Simulation summary

Calculations on monoclinic InGaO3 in C2/m with PET-OMAD-S (machine-learned potential) yield a unit cell volume (20 atoms) of 247.7 Å³ and a volume per atom of 12.38 Å³.
With PET-OMAD-S (machine-learned potential), we obtain for HfCuZn in P-62m a cell volume V of 138.0 Å³ and a number of atoms in the cell of 9.
Calculations on Rb2CdGeS4 in I-4 with SCAN+rVV10 yield a unit cell volume of 446.6 Å³ and a number of atoms in the cell of 16.
With MACE-MPA-0 (machine-learned potential), we obtain for intermetallic TiAu4Al in Cmmm a volume of the conventional unit cell (Z = 2) of 202.8 Å³ and a volume per atom of 16.90 Å³.
Calculations on potassium barium phosphide (KBaP) in Pnma with r²SCAN+rVV10 yield a unit cell volume (12 atoms) of 445.6 Å³.
Calculations on intermetallic CuPt in P-6m2 with DFT-PBEsol yield a unit-cell volume of 26.90 Å³ and a number of formula units Z of 1.
Calculations on intermetallic TiMn2 in P63/mmc with DFT-PBEsol yield a unit cell volume of 146.1 Å³ and a number of formula units Z of 4.
Calculations on AgCuAl in P3m1 with DFT-PBEsol yield a unit-cell volume of 43.61 Å³, a number of formula units Z of 1 and a volume per atom of 14.54 Å³.
With DFT-PBE, we obtain for zinc tin nitride (ZnSnN2) in R3m a unit cell volume (hexagonal axes, 12 atoms) of 168.9 Å³.
With DFT-PBEsol, we obtain for intermetallic Nb5Fe in C2/m a unit cell volume of 194.5 Å³, a number of formula units Z of 2 and a volume per atom of 16.21 Å³.
With r²SCAN+rVV10, we obtain for stannous selenide (SnSe) in Imm2 a unit cell volume (4 atoms) of 107.4 Å³.
Calculations on yttrium(III) phosphate (YPO4) in I-42m with DFT-r2SCAN yield a unit cell volume (Z = 2) of 142.2 Å³ and a volume per atom of 11.85 Å³.
With DFT-r2SCAN, we obtain for BiCdS2Cl in Pnma a unit-cell volume (20 atoms) of 483.6 Å³.
Calculations on aluminium monoxycarbide (Al2CO) in P-4m2 with DFT-r2SCAN yield a volume of the conventional unit cell of 44.26 Å³ and a number of formula units Z of 1.
Calculations on thallium molybdenum sulfide (TlMo3S3) in P63/m with r²SCAN+rVV10 yield a unit cell volume of 287.4 Å³, a number of atoms in the cell of 14 and a volume per atom of 20.53 Å³.
With r²SCAN+rVV10, we obtain for stannic sulfide (SnS2) in I41/amd a unit cell volume of 295.4 Å³ and a number of formula units Z of 4.
With HSE06+D3, we obtain for HoPO4 in I41/amd a cell volume (24 atoms) of 277.2 Å³.
With r²SCAN+rVV10, we obtain for ordered In0.2Ga0.2Al0.6Sb in R3m a unit-cell volume (hexagonal axes, 30 atoms) of 902.8 Å³.
With vdW-DF-cx, we obtain for PoPBr in P3m1 a conventional cell volume of 80.98 Å³, a number of atoms in the cell of 3 and a volume per atom of 26.99 Å³.
With DFT-r2SCAN, we obtain for intermetallic CoPt2Zn in I4/mmm a volume of the conventional unit cell of 110.8 Å³ and a number of atoms in the cell of 8.
With r²SCAN+rVV10, we obtain for Sr2Ca2Be3(SO4)F12 in P1 a volume of the unit cell (24 atoms) of 286.1 Å³ and a volume per atom of 11.92 Å³.
Calculations on intermetallic Ti5Fe4Au in P4/mmm with DFT-r2SCAN yield a cell volume V (Z = 1) of 141.9 Å³.
Calculations on W2Ti2STe7 in Cm with rev-vdW-DF2 yield a cell volume V of 607.6 Å³ and a number of formula units Z of 2.
With PET-OMAD-S+D3(BJ) (machine-learned potential), we obtain for Y2Al3BN6 in Cm a conventional cell volume of 273.6 Å³, a number of atoms in the cell of 24 and a volume per atom of 11.40 Å³.